Simulation summary

Formula  Space group  Method  Atomic volume [Å3/atom]
Ti3Co2Cu  No. 123  r²SCAN  13.7
KAcSnS3  No. 11  r2SCAN+rVV10  32.2